Computed values

strontium tetrafluoroborate (C2/m, No. 12); r²SCAN; G 15.4 GPa; Young's modulus E 41.9 GPa; Poisson's ratio (μ) 0.36; mass density 3.45 g cm⁻³; incompressibility K 47.1 GPa; elastic anisotropy index Aᵁ 23